Calculated properties

VTa5S4 (Aem2) | r2SCAN+rVV10 | total spin moment 0.00 μB/formula unit
Cr2Yb2C3 (C2/m) | r²SCAN | total spin moment 0.00 μB per formula unit
Mg2ZnSe2S (Cmc21) | r²SCAN | magnetic moment per formula unit 0.00 μB
Zr3AlN2 (P6_3/mmc) | r²SCAN | total spin moment 0.00 μB/formula unit
K3H2 (P-3m1) | r²SCAN | total magnetic moment 0.00 μB per formula unit
BaC7 (Cmmm) | r²SCAN | magnetic moment per formula unit 0.00 μB
LiB4N4 (P-6m2) | GGA-PBE | magnetic moment 0.00 μB/formula unit
double perovskite ReYBa2O6 | r²SCAN | total magnetic moment 0.00 μB per formula unit
MoBO3 (R-3c) | HSE | total spin moment 0.00 μB/formula unit
HgSrO2 (P6_3/mcm) | r²SCAN | magnetic moment per formula unit 0.00 μB
VNaAs2O7 (C2) | PBE+U (remark: another spin order may be lower) | net magnetic moment 2.00 μB/formula unit
Sn3AlAg2Ge3 (P6_3/mmc) | r²SCAN | net moment per formula unit 0.00 μB
Ni2ZnO4 spinel | r²SCAN | total moment μ_tot 2.00 μB per formula unit
MnW3C4 (P-6m2) | GGA-PBEsol | magnetic moment per formula unit 0.00 μB
Ba2SiSe4 (P2_1/m) | r²SCAN | total magnetic moment per formula unit 0.00 Bohr magnetons
UCuLiO4 (Imma) | r²SCAN | magnetic moment per formula unit 0.00 μB
HgMnSeTe (Cm) | r²SCAN | total magnetic moment 0.00 μB per formula unit
TlFeO2 (R32) | r2SCAN+U | total magnetic moment per formula unit 0.00 μB
Co2ZrP2 (Fmmm) | r²SCAN (remark: another spin order may be lower) | net magnetic moment 1.34 μB/formula unit
ScAgP2S6 (P-31c) | GGA-PBE | net moment 0.00 μB/formula unit
GaZn2CuS4 (I-4) | r2SCAN+rVV10 | magnetic moment 0.00 μB/formula unit
Mn5SiB2 (I4/mcm) | r²SCAN | magnetic moment per formula unit 9.7 μB
Pd3Ni (Pmm2) | r²SCAN | total moment μ_tot 1.9 μB per formula unit
Rh8Fe2ZrHfMg4 (I4/mmm) | SOGGA (remark: another spin order may be lower) | magnetic moment 8.56 μB/formula unit